Simulation summary

According to r²SCAN, HfNiRhAu in Pmmm (remark: metallic, and in good metals electrons carry most of the heat) has a Pugh ratio (K/G) of 2.16, a longitudinal sound velocity v_L of 4.75 km s⁻¹, a v_t of 2.54 km s⁻¹, a Debye sound velocity v_D of 2.83 km s⁻¹, a Debye temperature of 341 K and a minimum lattice thermal conductivity of 0.89 W/mK.
According to MS-PBEl, NbRu2Pt in P4/mmm, #123 (+1.12% shear deformation between [100] and [001]) has a DOS within ~0.2 eV of E_F of 0.679 states/eV per atom, an average Fermi velocity of 4.838 10⁵ m/s, a strain energy per atom of 1.331 meV atom⁻¹ and a shearing stress (τ) of 2.616 GPa.
At the HSE level, Ni7Ge in Fm-3m, #225 (remark: doubtful) shows a lowest zone-center optical phonon frequency (negative if imaginary) of 139.9 cm-1.
At the r²SCAN with HSE06 band edges level, C on O's site in BaAl2(P2O7)2 in P-1 (site 2i at 0.23 0.64 0.98, in the growth that favours it most) shows a defect formation enthalpy with the Fermi energy at midgap of 5.26 eV.
At the r²SCAN level, CsCu3O2 in P-3m1, #164 shows a Δa/a_0 in percent at a ΔV/V_0 of 1% of 0.21 and a percent change in lattice parameter c per 1% change in volume of 0.58.
At the r²SCAN level, BaMgPdGa2 in Imm2, #44 shows a magnitude of the Mg quadrupole coupling constant of 4.57 MHz, a highest-frequency Mg NQR line of 1.36 MHz, a palladium electric field gradient (V_zz) of 10.9 ×10²¹ V/m², an EFG asymmetry parameter η at the Pd site of 0.08, a magnitude of the Pd quadrupole coupling constant of 175 MHz and a highest-frequency Pd NQR line of 52.3 MHz.
According to r²SCAN with spin–orbit coupling, Ag2CuPS4 in I-4 has a thermoelectric power of the undoped crystal parallel to the a axis at 900 K of -574 μV/K and an intrinsic Seebeck coefficient along the c axis at 900 K of -626 μV/K.
At the r²SCAN+rVV10 with HSE06 band edges level, MgMoN2(0001) [P6_3/mmc] covered by TiSi(110) [Pnma] (remark: this method failed a lab check: a barrier's change between two metals on one substrate) shows an E_c − E_F at the interface of 1.45 eV and an E_F − E_v at the interface of -0.17 eV.